Calculated properties

When intermetallic CoNiCu₃Al₅ (P4mm) is calculated with PBEsol, the unit cell volume is 122.9 Å³ and the number of atoms in the cell is 10.